When rhombohedral AlBiO3 (space group R3c) (+4.5% shear, axes [1-100] and [11-20]) is calculated with DD-RSH-CAM, the computed energy band gap is 4.47 eV.
When LaAg6Ga2 (space group P4/mmm) is calculated with r²SCAN, the K_0 is 89 GPa.
When FrZnCmTe3 (space group Cmcm) is calculated with r²SCAN+rVV10, the computed E_g^dir is 1.80 eV and the bandgap calculated with spin–orbit coupling (SOC) is 1.52 eV.
We ran r²SCAN on Ga3B2As5 (space group R3m) and found that its lowest zone-center optical phonon frequency (negative if imaginary) is 51.82 cm-1, its directionally averaged lattice thermal conductivity κ_L at room temperature is 26.09 W/m-K, its lattice thermal conductivity κ_⊥ (normal to c) at room temperature is 29.75 W/m-K and its isotropic average of the lattice thermal conductivity tensor at room temperature in the absence of isotopic disorder is 26.77 W/m-K.
We ran r²SCAN on ScNaP2S6 (space group Fdd2) and found that its elastic tensor component C44 is 14.5 GPa, its elastic tensor component C55 is 4.9 GPa and its elastic tensor component C66 is 12.4 GPa.
When LaCaTlCl6 (space group P-31c) is calculated with r²SCAN shifted to the HSE06 gap + SOC, the ordinary refractive index at 589 nm is 1.76 and the refractive index for 589 nm light polarised parallel to the c-axis is 1.73.
We ran r²SCAN on zinc-blende beryllium polonide and found that its computed energy band gap is 1.97 eV.
When MoNb4Ta2 (space group P-1) is calculated with r²SCAN, the elastic tensor component C24 is -6.1 GPa, the elastic tensor component C25 is -15.7 GPa, the elastic tensor component C26 is 1.8 GPa, the elastic tensor component C34 is 4.8 GPa, the elastic tensor component C35 is 15.9 GPa and the elastic tensor component C36 is -8.2 GPa.
We ran r²SCAN on Pt3Fe2Nb (space group P4/mmm) and found that its mean Nb Bader volume is 12.8 Å³, its mean Fe Bader volume is 10.3 Å³ and its mean Pt Bader volume is 18.2 Å³.
We ran r²SCAN on SnCaNa2STe3 (space group Cm) ((100) plane strained biaxially by +2%) and found that its computed lowest direct band-gap energy E_dir is 1.421 eV.
We ran r²SCAN with HSE06 band edges on a Zr vacancy in ZrRhNaO4 (space group Imma) and found that its number of unpaired electrons (q = -1) is 3, its number of unpaired electrons (q = -2) is 2, its number of unpaired electrons (q = -3) is 1 and its number of unpaired electrons (q = -4) is 0.00.
We ran r²SCAN on InAgCuPt (space group F-43m) and found that its wavelength of the dip in R(λ) is 400 nm and its dip reflectance is 30 %.
We ran r²SCAN on AgRuF6 (space group R-3) and found that its elastic tensor component C11 is 26.2 GPa, its elastic tensor component C12 is 7.7 GPa, its elastic tensor component C13 is 14.0 GPa, its elastic tensor component C33 is 26.1 GPa, its elastic tensor component C44 is 14.1 GPa and its elastic tensor component C14 is -6.5 GPa.
We ran HSE on the random-alloy phase of ZnSi0.107Ge0.893As2 (space group I-42d) and found that its computed energy band gap is 1.13 eV.
When BaRuO3 (barium ruthenate) (space group P3m1) is calculated with r²SCAN and PBEsol+U, the total (electronic + ionic) dielectric constant is 29.5.
When PuNa2O4 (space group Pbam) is calculated with r²SCAN, the N_V (300 K) is 7.8e+20 per cm³, the splitting between the top valence band and the next same-spin band is 0.00 eV and the depth of the opposite-spin valence-band top below the VBM is 0.78 eV.
When CaMnF6 (space group R-3) is calculated with WC, the magnetic moment per atom is 0.38 μB per atom.
When TlAgFeBr4 (space group I-4) is calculated with r²SCAN+U+rVV10, the energy above the hull (EAH) is 122 meV atom⁻¹, the mass density is 4.97 g cm⁻³ and the DFT+SOC formation energy is -0.622 eV atom⁻¹.
We ran r²SCAN+rVV10 on CuBiSe2 (space group Pnma) and found that its rigidity modulus is 21.0 GPa, its Young's modulus (Y) is 55.5 GPa, its negative ratio of transverse to axial strain is 0.32, its mass density is 7.28 g cm⁻³, its bulk modulus is 51.2 GPa and its A_U is 0.29.
When SrCu4TiO17P4 (space group P4212) is calculated with r²SCAN and HSE06, the total (electronic + ionic) dielectric constant is 9.6.
We ran r²SCAN on the Hf5Si3(0001) surface (space group P63/mcm) (Hf3Si3-terminated, with 2 Hf beneath and, on the other side, terminated by 2 Hf, with Hf3Si3 beneath) and found that its mean surface energy γ is 2.05 J/m^2 and its mean tensile surface stress averaged over in-plane directions is 2.1 N/m.
We ran r²SCAN+U on NiCuK2F6 (space group P4/mmm) and found that its shortest Cu–F bond length is 1.99 angstrom, its shortest Ni–F bond length is 2.00 angstrom and its shortest K–F bond length is 2.82 angstrom.
We ran r²SCAN on MgCdSe2 (space group P3m1) (remark: signs depend on the cell's orientation) and found that its second-harmonic generation coefficient d33 is -10.7 pm/V, its second-harmonic generation coefficient d22 is -7.35 pm/V and its second-harmonic generation coefficient d31 is 4.19 pm/V.
When negative charge carriers (e⁻) in YNaGeO4 (space group Pnma) is calculated with HSE06 + SOC, the Seebeck coefficient α for a doping density of 1e+18/cm³ at room temperature is -390 μV/K, the Seebeck coefficient α for a doping density of 1e+19/cm³ at room temperature is -201 μV/K and the Seebeck coefficient α for a doping density of 1e+20/cm³ at room temperature is -62 μV/K.